DFT results

SrMgCd<sub>2</sub>O<sub>4</sub> (Pmn2<sub>1</sub>); r2SCAN, for one domain at 0 K; size of the longitudinal piezoelectric coefficient d along c 50.9 pC/N
NaLi5Zn3S6 (P31m); r2SCAN, for one domain at 0 K; size of the longitudinal piezoelectric coefficient d along c 15.4 pC/N